When the (110) surface of Mn2ScO4 (Imma) is calculated with r2SCAN, the molecular NH3 adsorption energy (DFT, r2SCAN) is -0.89 eV.